DFT results

compound	space group	method	result
Pd2ZnSi2	C2/m	mBEEF	cell volume V (10 atoms) 157.1 Å³
Ce4Tc7Ge6	Im-3m	PBEsol	cell volume V (34 atoms) 586.8 Å³
ScRh2CuB	P4/mmm	r2SCAN	cell volume V 67.07 Å³; number of atoms in the cell 5; volume per atom 13.41 Å³
LuInO3	C2/m	PBE+D3	cell volume V (Z = 4) 281.0 Å³; volume per atom 14.05 Å³
Li2PbMnI6	R3	r²SCAN+U+rVV10	cell volume V (hexagonal axes, Z = 3) 1012 Å³
LiMn2P2	P-4m2	r2SCAN	cell volume V (5 atoms) 89.60 Å³; volume per atom 17.92 Å³
CaLaMnO4	I4mm	r²SCAN+U	cell volume V (Z = 2) 180.9 Å³
C15 YIr2	Fd-3m	PBEsol	cell volume V 420.7 Å³; number of formula units Z 8
ScGaN2	P3m1	LDA	cell volume V (4 atoms) 49.66 Å³
In2NP	P3m1	MACE-MPA-0 (machine-learned potential)	cell volume V 82.42 Å³; number of formula units Z 1
Ti2Co3GeSi3	Amm2	MACE-MPA-0 (machine-learned potential)	cell volume V 236.3 Å³; number of atoms in the cell 18; volume per atom 13.13 Å³
Li3AgS2	Ibam	PBE	cell volume V 419.0 Å³; number of atoms in the cell 24; volume per atom 17.46 Å³
Pt3Cu7	Cm	r2SCAN	cell volume V 255.5 Å³; number of formula units Z 2; volume per atom 12.78 Å³
V2Ru4BeAs	P4/mmm	r2SCAN	cell volume V (Z = 1) 102.1 Å³; volume per atom 12.76 Å³
K2SiN2	I-42d	r2SCAN	cell volume V (20 atoms) 272.2 Å³
TaAs2 (tantalum diarsenide)	C2/m	r2SCAN	cell volume V 217.0 Å³; number of atoms in the cell 12
ZrSnS4	Pmc21	HSE06+D3	cell volume V 283.9 Å³; number of formula units Z 2
Lu2Co21B6	Fm-3m	PBE	cell volume V 1196 Å³; number of formula units Z 4; volume per atom 10.31 Å³
orthorhombic tridymite (SiO2)	C2221	PBE+D3(BJ)	cell volume V 344.1 Å³; number of formula units Z 8; volume per atom 14.34 Å³
KRbF4	Cmmm	PBEsol	cell volume V 210.5 Å³; number of atoms in the cell 12; volume per atom 17.54 Å³
BaSe3 (barium triselenide)	P-421m	r2SCAN	cell volume V (8 atoms) 231.8 Å³
YRe2GeC	Cmcm	r2SCAN	cell volume V 320.6 Å³; number of atoms in the cell 20; volume per atom 16.03 Å³
BaCuBi	P-6m2	r2SCAN	cell volume V (3 atoms) 92.79 Å³; volume per atom 30.93 Å³
LaSn2	Cmmm	PBEsol	cell volume V (Z = 4) 333.6 Å³; volume per atom 27.80 Å³